Q: What does r²SCAN+rVV10 give for the Sb(0001)/AlF3(01−12) interface?
A: The equilibrium interface separation deq is 2.41 Å.

Task: estimate the r²SCAN+rVV10 result for the TiN(001)/B-terminated YB2(0001) interface.
Answer: equilibrium interface separation deq 2.21 Å

Task: estimate the r²SCAN+rVV10 result for the Ni(001)/LiTaO3(11−20) interface.
Answer: equilibrium interface separation deq 1.57 Å

Task: estimate the r²SCAN+rVV10 result for the Ni(001)/YTaO4(010) interface.
Answer: equilibrium interface separation deq 1.91 Å

Q: What does r²SCAN+rVV10 give for Ag(111) on LiGaO2(010) (β-NaFeO2 structure)?
A: The equilibrium interface separation deq is 2.18 Å.

Task: estimate the r²SCAN+rVV10 result for the CuAu(101)/ZnF2(110) interface.
Answer: equilibrium interface separation deq 2.04 Å

Task: estimate the r²SCAN+rVV10 result for CuPd(110) on HfSiO4(101) (zircon structure).
Answer: equilibrium interface separation deq 2.12 Å

Q: What does r²SCAN+rVV10 give for the Cu(111)/rock salt-structured TaN(001) interface?
A: The equilibrium interface separation deq is 2.29 Å.